DFT results

r2SCAN with spin–orbit coupling run on Mn4AuGaN2 (P-6m2) finished: magnetic anisotropy energy density = 1.81 MJ/m³, MAE = 0.29 meV per magnetic atom
r2SCAN meta-GGA run on LaRhC2 (Cc) finished: cell volume per atom = 15.2 Å3/atom
DFT-LDA run on SnBrI3 (P21) finished: lowest zone-center optical phonon frequency (negative if imaginary) = 18.08 cm^-1
HSE06 hybrid DFT run on AuCu4 (C2/m), neutral Cu vacancy, 30-atom cell finished: density of states within about 0.4 eV of the Fermi energy = 0.223 states/eV per atom
r2SCAN meta-GGA run on Hf2TiRh3 (Immm) finished: ρλ along the worst axis = 33.7 ×10⁻¹⁶ Ω m²
r2SCAN+rVV10 run on C6H8NNaO5 (Ima2) (remark: has imaginary modes) finished: min. phonon freq. (imag. as negative) = -52 cm^-1, maximum phonon wavenumber = 3580 cm^-1, frequency of the highest longitudinal optical (LO) mode at the Γ point = 3580 cm^-1
r2SCAN meta-GGA run on CrCoSi(112) slab (Pnma) finished: surface energy σ = 2.37 J/m²
r2SCAN meta-GGA run on LiCuGe (P4/nmm) finished: heat of formation = -0.14 eV per atom
DD-RSH-CAM with spin-orbit coupling run on CsAgTe (P6_3/mmc) finished: calculated band gap = 1.77 eV
r2SCAN meta-GGA run on CaTa2O3(PO4)2 (C2/c), at 300 K finished: lattice component of thermal conductivity (κ_l) = 3.0 W/m-K, monoisotopic lattice thermal conductivity = 3.0 W/m-K, phonon thermal conductivity for a grain size of 100 nm = 2.3 W/m-K, lattice contribution to the thermal diffusivity = 1.4 mm²/s, C_V per unit volume = 2.15 MJ/(m³ K), heat-capacity-weighted relative anharmonic linewidth (% of phonon frequency) = 2.3
r2SCAN meta-GGA run on Lu(CH3ON)2(HCO2)3 (C2) finished: band gap pressure coefficient = 16.9 meV/GPa, calculated change in band gap per unit volumetric strain = -0.67 eV, bulk modulus under hydrostatic loading = 39.7 GPa
r2SCAN meta-GGA run on SrCd2P2 (P-3m1) finished: electron band mass = 0.18 m0
r2SCAN with spin–orbit coupling run on Cd4OS3 (Pmn21) (remark: The undoped crystal's own electrons and holes change the coefficient by 10 μV/K or more up to 10¹⁸ per cm³ at 900 K, and the second set's often at heavier doping and lower temperature too. Those values hang on the gap, and on giving electrons and holes the same relaxation time. r2SCAN usually makes a gap too narrow. HSE06 gives these bands a gap of 1.77 eV) finished: 600 K thermoelectric power (TEP) without doping = -779 μV/K, 900 K thermoelectric power (TEP) without doping = -519 μV/K
DFT-LDA run on C6H5ClN2 (P-1) finished: calculated lowest direct bandgap = 2.194 eV
r2SCAN meta-GGA run on LaPt4Zn (F-43m) finished: density of electronic states at ε_F = 0.35 per eV per atom
r2SCAN meta-GGA run on TiFe6Ga (P4/mmm) finished: saturation magnetization = 1.56 T, spin polarization at the Fermi level = -43 %
SevenNet-l3i5 (machine-learned potential) run on KTlO2 (R-3m) finished: lowest zone-center optical phonon frequency (negative if imaginary) = 91.90 cm^-1
r2SCAN meta-GGA run on LuMo6Se8 Chevrel phase finished: density of electronic states at ε_F = 0.49 per eV per atom
r2SCAN meta-GGA run on L12 LaPb3 finished: interband contribution to ε_2 at 3 eV = 11, interband contribution to ε_2 at 5 eV = 5.9
r2SCAN meta-GGA run on Ta4NbRu3 (P4/mmm) finished: Ta-5d N(E_F) per eV per Ta atom = 0.45, Nb-4d N(E_F) per eV per Nb atom = 0.30, Ru-4d N(E_F) per eV per Ru atom = 0.57
r2SCAN and HSE06 run on LiSr3IrO6 (C2/c) finished: wavenumber ν̃ of the most intense IR line = 529 cm^-1, infrared intensity I_IR of the strongest IR-active phonon = 1204 km/mol, summed IR intensity ΣI_IR = 8150 km/mol, highest longitudinal-optic (LO) polar mode frequency = 693 cm^-1
r2SCAN meta-GGA run on RhPdSn (Pnma) finished: interband contribution to ε_2 at 0.5 eV = 47, interband contribution to ε_2 at 0.75 eV = 37, interband contribution to ε_2 at 1 eV = 37, interband contribution to ε_2 at 1.25 eV = 34, interband contribution to ε_2 at 1.5 eV = 25, interband contribution to ε_2 at 2 eV = 17
r2SCAN meta-GGA run on AgPtIrO6 (P-31c) finished: total magnetic moment per atom = 0.00 Bohr magnetons per atom
PET-OMAD-S (machine-learned potential) run on SrBiAsO6 (P312), +2.4% biaxial strain in the (0001) plane finished: elastic strain energy = 12.52 meV per atom, average in-plane stress (tensile positive) = 5.759 GPa
r2SCAN meta-GGA run on melt-quenched amorphous Co–Fe–B (59 at.% Co, 11 at.% Fe and 30 at.% B) (remark: a learned potential made the glass) finished: density = 7.94 g/cm^3
HSE06 hybrid DFT run on ZnInGaO4 (R3m) finished: calculated E_g (direct) = 3.01 eV [measured: ZnInGaO4 (R-3m): band gap 3.5 eV (single crystal)]
PET-MAD-S 1.6 (machine-learned potential) run on Cd3ZnS2Te2 (P3m1) finished: single-crystal elastic constant C44 = 12.76 GPa, Poisson's ratio (Voigt–Reuss–Hill average) = 0.347, longitudinal sound speed in the polycrystalline material = 3.688 km s⁻¹, isotropic aggregate V_S = 1.784 km s⁻¹, Debye temperature from elastic constants = 195.6 K
r2SCAN meta-GGA run on YSeS (P2_1/c) finished: density of electronic states at ε_F = 0.060 per eV per atom
HSE06 hybrid DFT run on Hf3TiGe2 (Fmm2) finished: density of states within about 0.4 eV of the Fermi energy = 0.348 states/eV per atom, ω_max(Γ) of the simulation cell = 272.5 cm^-1, mixing energy relative to Hf2Ge and Ti2Ge in the I4/mcm structure = 27.76 meV per atom
r2SCAN meta-GGA run on omega-Hf finished: ρ_a(300 K) = 36 μΩ cm, c-axis resistivity at 300 K = 38 μΩ cm [measured: Hf (hexagonal, P63/mmc): resistivity 32 μΩ cm (single crystal, in the basal plane, 273 K), resistivity 32.7 μΩ cm (single crystal, along c, 273 K)]
r2SCAN+rVV10 shifted to the HSE06 gap run on SnSe (R3m) finished: ordinary-ray index of refraction at a wavelength of 589 nm = 5.18, refractive index for 589 nm light polarised parallel to the c-axis = 5.33 [measured: SnSe (Pnma): refractive index 3.8 (at 589 nm); SnSe (orthorhombic distorted rock salt, Pnma): refractive index 3.9 (300 K)]
r2SCAN+rVV10 run on Ba6PSe2I3 (C2/m) finished: I 5p PDOS per atom integrated over occupied states = 5.7, centroid of the occupied I 5p PDOS (E_F = 0) = -5.51 eV